Calculated properties

1. Mg2TeSe [I-42d], at 300 K: r²SCAN+rVV10 lattice contribution to the thermal conductivity parallel to a 10 W m-1 K-1, lattice thermal conductivity along [010] 10 W m-1 K-1, c-axis lattice thermal conductivity 9.7 W m-1 K-1
2. InAsS3 [Cmc21], S self-interstitial: r²SCAN+rVV10 with HSE06 band edges E_ZPL (hole capture, initial charge +1) 0.97 eV, reorganization energy for hole capture by the q = +1 defect 0.85 eV
3. Ca2Pt4Ge3Si [P-4m2]: r2SCAN meta-GGA average atomic basin volume of calcium from Bader analysis 13.4 Å³, average atomic basin volume of platinum from Bader analysis 24.1 Å³, average atomic basin volume of germanium from Bader analysis 15.9 Å³, average atomic basin volume of silicon from Bader analysis 13.3 Å³
4. Y5Co2Pt [I4/mcm]: r2SCAN meta-GGA highest spin moment in any atom-centred sphere 1.19 μB, energy difference E_non-AM − EAM between the most stable non-altermagnetic and altermagnetic orders -30 meV per magnetic atom
5. CdIn2PbO6 [R-3]: DFT (PBEsol) GH 47.40 GPa, Young's modulus (Voigt–Reuss–Hill average) 125.2 GPa, elastic stiffness constant C11 212.3 GPa, elastic stiffness constant C12 106.7 GPa, elastic stiffness constant C13 65.95 GPa, elastic stiffness constant C33 164.7 GPa
6. ZnTiN2 [I-42d], calculated at 600 K: r2SCAN meta-GGA κ_lat 13 W m-1 K-1, lattice thermal conductivity without isotope scattering 13 W m-1 K-1, κL at 100 nm grain size 7.1 W m-1 K-1, thermal diffusivity due to phonons 4.0 mm²/s, isochoric heat capacity Cv 3.17 MJ/(m³ K), heat-capacity-weighted mean anharmonic linewidth relative to frequency (%) 2.5
7. Sr3Ag2Zn2Sb4 [P-3m1]: MACE-MPA-0 (machine-learned potential) bulk modulus 39 GPa
8. Ta3NbC4 [Cmmm]: r2SCAN meta-GGA Ta 5d orbital occupancy per atom 3.7, Nb 4d orbital occupancy per atom 3.9, C 2p orbital occupancy per atom 3.4, centre of gravity of the occupied C 2p states with respect to the Fermi energy -4.91 eV
9. Li2ThP2 [P-3m1], calculated at 300 K: r2SCAN meta-GGA frequency at 50% cumulative lattice thermal conductivity for 100 nm grains 76 1/cm, frequency at 90% cumulative lattice thermal conductivity for 100 nm grains 219 1/cm
10. LaMnNiGe2 [I-4m2]: r2SCAN meta-GGA Fermi-level density of states 0.36 per eV per atom
11. KHg2MnCl8 [P-1]: r²SCAN+U+rVV10 shifted to the HSE06 gap calculated E_onset − Eg 0.10 eV, absorption threshold for vertical transitions at α = 10 μm⁻¹ 3.02 eV, optical absorption coefficient for vertical transitions at a wavelength of 589 nm 0.00 per μm, theoretical maximum power conversion efficiency of a 0.5 μm thick solar cell from direct absorption 14.3 %
12. NiMnFeO4 [Imma]: r²SCAN+U (remark: has imaginary modes) most negative phonon frequency -226 1/cm
13. ZnInCrS4 [Imma]: HSE06 hybrid DFT electronic part of the relative permittivity (εel) 6.78, optical index n 2.60, optical anisotropy Δn 0.081, below-gap reflectance 0.198, optical polarizability 21.7 Å³ per formula unit
14. Rb3La2AcTe6 [C2/m]: r²SCAN+rVV10 average atomic basin volume of rubidium from Bader analysis 30.3 Å³, average atomic basin volume of lanthanum from Bader analysis 24.1 Å³, average atomic basin volume of actinium from Bader analysis 27.7 Å³, average atomic basin volume of tellurium from Bader analysis 54.7 Å³
15. FeRu3Cu2Al6 [I4mm]: HSE06 hybrid DFT calculated band gap 0.00 eV
16. CrPd4PtP [P4/mmm]: r2SCAN meta-GGA μ0M 0.40 T, spin polarisation at the Fermi level 63 %